First-principles data

We ran r2SCAN+U+rVV10 on TlMnFeCl6 in P312, trigonal and found that its basal-plane hole effective mass is 1.5 mₑ and its hole mass parallel to the c-axis is 1.4 mₑ.
We ran r2SCAN+rVV10 on C6H18Cl4CoN2 in P-1, triclinic and found that its valence-band hole effective mass at an angle of 4° to a is 27 mₑ.
When C8H7ClFNO in Cc, monoclinic is calculated with r2SCAN+rVV10, the a-axis hole effective mass is 3.0 mₑ and the hole effective mass m_h* normal to the (001) plane is 47 mₑ.
We ran r2SCAN+U+rVV10 on Rb3K3CrCl8 in C2/m, monoclinic and found that its valence-band hole effective mass at an angle of 13° to a is 23 mₑ.
When C11H10O3 in P2_1, monoclinic is calculated with r2SCAN+rVV10, the m_h* (∥ b) is 1.3 mₑ, the valence-band hole effective mass at an angle of 2° to a is 1.5 mₑ and the hole effective mass m_h* at 2° from the (001) normal is 6.4 mₑ.
When BaInAlF6 in P3m1, trigonal is calculated with r²SCAN, the basal-plane hole effective mass is 1.7 mₑ and the hole mass parallel to the c-axis is 7.6 mₑ.
When NiFeO(PO4) in Pnma, orthorhombic is calculated with r2SCAN+U, the a-axis hole effective mass is 1.6 mₑ, the m_h* (∥ b) is 1.7 mₑ and the hole mass parallel to the c-axis is 14 mₑ.
When Na2BaSi4 in Ima2, orthorhombic is calculated with r²SCAN, the hole mass parallel to the c-axis is 0.40 mₑ, the m_h* (∥ b) is 0.66 mₑ and the a-axis hole effective mass is 1.9 mₑ.
We ran r2SCAN+U on Rb2KMn2F7 in I4/mmm, tetragonal and found that its basal-plane hole effective mass is 28 mₑ.
When C12H4Cl4S4 in P2_1/c, monoclinic is calculated with r2SCAN+rVV10, the m_h* (∥ b) is 7.6 mₑ, the hole mass parallel to the c-axis is 8.9 mₑ and the hole effective mass perpendicular to the bc plane is 36 mₑ.
When K5BaH7 in Cmcm, orthorhombic is calculated with r²SCAN, the a-axis hole effective mass is 3.2 mₑ, the hole mass parallel to the c-axis is 4.0 mₑ and the m_h* (∥ b) is 11 mₑ.
When Tl3Ho3US8 in R-3m, rhombohedral is calculated with r2SCAN+rVV10, the basal-plane hole effective mass is 9.7 mₑ and the hole mass parallel to the c-axis is 9.9 mₑ.
We ran r²SCAN on Ca5TaN5 in Pbcm, orthorhombic and found that its hole mass parallel to the c-axis is 2.5 mₑ, its m_h* (∥ b) is 5.9 mₑ and its a-axis hole effective mass is 14 mₑ.
When SrMn2CrF8 in Cmmm, orthorhombic is calculated with r2SCAN+U, the m_h* (∥ b) is 1.9 mₑ.
When KNiRhF6 in Imma, orthorhombic is calculated with r2SCAN+U, the m_h* (∥ b) is 2.2 mₑ.
We ran r2SCAN+U on CuMg2Co3O8 in R3m, rhombohedral and found that its basal-plane hole effective mass is 5.3 mₑ and its hole mass parallel to the c-axis is 6.8 mₑ.
When ErCl3 in C2/m is calculated with r2SCAN+rVV10, the hole effective mass m_h* at 2° from the (001) normal is 0.89 mₑ, the valence-band hole effective mass at an angle of 2° to a is 4.7 mₑ and the m_h* (∥ b) is 5.8 mₑ.
We ran r2SCAN+rVV10 on Sr2SnSbP in P2_1/m, monoclinic and found that its m_h* (∥ b) is 1.2 mₑ, its hole effective mass m_h* at 19° from the (001) normal is 1.3 mₑ and its valence-band hole effective mass at an angle of 19° to a is 3.4 mₑ.
We ran r²SCAN on FrK2Ga9 in I-4m2 and found that its basal-plane hole effective mass is 0.19 mₑ and its hole mass parallel to the c-axis is 1.1 mₑ.
We ran r2SCAN+rVV10 on NaCu2SbCl6 in R-3 and found that its basal-plane hole effective mass is 8.4 mₑ and its hole mass parallel to the c-axis is 19 mₑ.
When Ca2YbRuO6 in P21/c is calculated with r²SCAN, the m_h* (∥ b) is 2.7 mₑ, the valence-band hole effective mass at an angle of 2° to a is 3.7 mₑ and the hole effective mass m_h* at 2° from the (001) normal is 8.4 mₑ.
We ran r²SCAN on MgNb4O10 in P1, triclinic and found that its hole effective mass m_h* at 37° from the (001) normal is 1.2 mₑ, its effective mass of holes at 30° to the b-axis is 3.6 mₑ and its hole effective mass m_h* at 7° from the (100) normal is 6.7 mₑ.
We ran r2SCAN+rVV10 on Li2PoBr6 in P-31m, trigonal and found that its basal-plane hole effective mass is 2.1 mₑ and its hole mass parallel to the c-axis is 1.7 mₑ.
We ran r2SCAN+rVV10 on BaNd2S4 in Pnma and found that its a-axis hole effective mass is 0.59 mₑ, its m_h* (∥ b) is 1.6 mₑ and its hole mass parallel to the c-axis is 2.0 mₑ.